| Compound | Space group | Method | Remark | Total spin moment [μB per formula unit] |
|---|---|---|---|---|
| D022 Al3V | I4/mmm | optB86b-vdW | - | 0.00 |
| CrAsSiO | Pmma | DFT-r2SCAN | another spin order may be lower | 3.16 |
| Mo4Sr4O11 | Pba2 | DFT-r2SCAN | the magnetic order is undecided | 1.00 |
| Sn6Mn6Lu | P6/mmm | DFT-r2SCAN | - | 0.00 |
| BaMnSbSe4 | C2 | DFT-r2SCAN | - | 0.00 |
| EuGe2P2 | R-3m | rev-vdW-DF2 | another spin order may be lower | 6.98 |
| Hf4N5 | I4/m | DFT-r2SCAN | - | 0.00 |
| TaBi2O5Br | C2/m | r2SCANh | - | 0.00 |
| Sn6Fe3Mo3Zr | Cmm2 | AM05 | another spin order may be lower | 7.55 |
| VHF4 | C2/m | DFT-r2SCAN | - | 0.00 |
| CrZnK2F7 | Imma | PBE+U | another spin order may be lower | 3.00 |
| TiRbBr3 | P6_3/mmc | DFT-r2SCAN | doubtful: it relaxed to a cell whose proportions differ from the given one's by over 8%; other calculations of this phase find no net moment | 2.0 |
| HfMgO3 | R3c | DFT-HSE06 | - | 0.00 |
| AlBO3 | P2_1/c | DFT-r2SCAN | - | 0.00 |
| Ba3PO2N2F | C2/c | DFT-r2SCAN | - | 0.00 |
| NaSc4Se5 | P63/mmc | r2SCAN+rVV10 | - | 0.00 |